Computed values

PBE predicts that Fe3Sn in Fm-3m has a volume of the conventional unit cell of 218.1 Å³, a number of formula units Z of 4 and a volume per atom of 13.63 Å³.

LDA gives PF3 (phosphorus(III) fluoride) in Ama2 a cell volume of 246.8 Å³, a number of formula units Z of 4 and a volume per atom of 15.42 Å³.

r2SCAN predicts that In4Sn4Bi3Sb in P3m1 has a unit cell volume (Z = 1) of 366.0 Å³ and a volume per atom of 30.50 Å³.

r2SCAN gives SrCaZn in Pnma a cell volume V of 410.2 Å³ and a number of formula units Z of 4.

r2SCAN predicts that MgCd4SSe4 in Imm2 has a unit cell volume of 550.9 Å³ and a number of formula units Z of 2.

AM05 gives MgGeN2 (magnesium germanium nitride) in P3m1 a volume of the conventional unit cell of 49.12 Å³, a number of atoms in the cell of 4 and a volume per atom of 12.28 Å³.

PET-OMat-S (machine-learned potential) gives Ca2MgSe3 in Immm a cell volume V of 296.3 Å³, a number of atoms in the cell of 12 and a volume per atom of 24.69 Å³.

r2SCAN gives Si6C6H7 in Cm a volume of the conventional unit cell of 842.8 Å³ and a number of formula units Z of 4.

SevenNet-l3i5 (machine-learned potential) predicts that ordered W0.5Mo0.5Si2 in Cmmm has a volume of the unit cell of 163.5 Å³, a number of atoms in the cell of 12 and a volume per atom of 13.62 Å³.

rVV10 predicts that C5H3At2N in Fmm2 has a volume of the unit cell of 722.6 Å³ and a number of formula units Z of 4.

PBEsol predicts that TaNb2Ru8Co in Cm has a conventional cell volume (24 atoms) of 336.5 Å³.

r2SCAN gives Ni2CuIn2 in P3m1 a cell volume of 79.08 Å³, a number of formula units Z of 1 and a volume per atom of 15.82 Å³.

PET-OMat-S (machine-learned potential) predicts that Al2BP3 in P3m1 has a unit cell volume (Z = 1) of 106.8 Å³.

optB88-vdW gives Cd2HfO4 in C2/m a volume of the conventional unit cell (14 atoms) of 192.2 Å³.

MACE-MPA-0+D3(BJ) (machine-learned potential) gives PbSiCl6 in P312 a volume of the conventional unit cell of 245.0 Å³ and a number of atoms in the cell of 8.

r2SCAN predicts that ZnCd2Al3Bi3S3 in Cm has a conventional cell volume (Z = 2) of 663.8 Å³ and a volume per atom of 27.66 Å³.

B3LYP gives Zn2HfO4 in C2/m a unit cell volume (Z = 2) of 184.9 Å³.

HSE06 predicts that Ta8Si in I4/mmm has a unit cell volume (18 atoms) of 316.1 Å³.

AM05 gives LaNbO4 (lanthanum orthoniobate) in I4_1/amd a unit cell volume of 394.7 Å³ and a number of formula units Z of 4.

r2SCAN+rVV10 predicts that Au5SbS4 in P1 has a conventional cell volume of 233.1 Å³ and a number of atoms in the cell of 10.

PET-OMat-S (machine-learned potential) gives CuIn4 in I41/a a unit cell volume of 478.7 Å³ and a number of formula units Z of 4.

PET-MAD-S 1.6 (machine-learned potential) gives SrMg2PtPb in Fmm2 a volume of the unit cell (Z = 4) of 504.8 Å³.

r2SCAN predicts that Hf4RhAg in P4/mmm has a unit-cell volume (Z = 1) of 117.4 Å³.

SevenNet-l3i5 (machine-learned potential) gives Mg3NiSi2O8 in Pmc2_1 a volume of the unit cell of 296.7 Å³ and a number of atoms in the cell of 28.

LDA predicts that SbAlAs2 in P3m1 has a unit-cell volume of 108.4 Å³ and a number of formula units Z of 1.

r2SCAN+D3(BJ) predicts that ZrSe2 (zirconium(IV) selenide) in R3m has a cell volume V (hexagonal axes, 9 atoms) of 229.1 Å³.

r2SCAN predicts that Hf3MoN6 in Ibca has a unit cell volume of 976.8 Å³ and a number of formula units Z of 8.

PBEsol predicts that Ti2VGa in Cmcm has a unit cell volume (16 atoms) of 237.6 Å³ and a volume per atom of 14.85 Å³.

PET-MAD-S 1.6 (machine-learned potential) predicts that akimotoite (magnesium metasilicate) has a cell volume (hexagonal axes, Z = 6) of 262.8 Å³ and a volume per atom of 8.761 Å³.

r2SCAN predicts that Y2Ni3PdSi4 in P-4m2 has a unit cell volume of 151.9 Å³ and a number of formula units Z of 1.

SevenNet-l3i5 (machine-learned potential) predicts that Mn2IrSi in F-43m has a volume of the conventional unit cell of 202.4 Å³ and a number of formula units Z of 4.

HSE12s+SOC gives TaPt6Sn in P4/mmm a conventional cell volume (8 atoms) of 126.3 Å³ and a volume per atom of 15.79 Å³.